Calculated properties

At the HSE06 hybrid DFT level, GaCl4 (C2/m) shows a calculated E_g of 4.45 eV.
At the HSE06 hybrid DFT level, PdLi2P4O12 (P-1) shows a calculated E_g of 4.09 eV.
At the HSE06 hybrid DFT level, Mg2CaF6 (C2/m) shows a calculated E_g of 9.35 eV.
According to HSE06 hybrid DFT, Cu2LiSbS4 (I-4) has a calculated E_g of 1.50 eV.
At the WC level, RuCoYGe2 (I-4m2) shows a calculated E_g of 0.00 eV.
At the HSE06 hybrid DFT level, BiYTe3 (R3m) shows a calculated E_g of 1.41 eV.
Measurements on Ta2O5 (phase not stated) find a band gap of 4.2 eV (300 K). At the r2SCAN meta-GGA level, Ta2O5 (C2/m) shows a calculated E_g of 2.76 eV.
According to DFT-LDA, Ga2MgS3Se (P1) has a calculated E_g of 2.45 eV.
According to r²SCAN+rVV10, Th2PCl2 (P-3m1) has a calculated E_g of 0.00 eV.
At the PBE0 level, C10H5Cl2NO2 (P-1) shows a calculated E_g of 4.61 eV.
According to MS-B86bl, PtPd2V (P4/mmm) has a calculated E_g of 0.00 eV.
According to HSE06 hybrid DFT, a random mixed crystal of (CuxIn1−x)2O (x = 0.95) (Pn-3m) (remark: The cell didn't keep the structure that is given, since its atoms moved up to 1.3 Å from their sites, so its values are those of a distorted form) has a calculated E_g of 1.37 eV.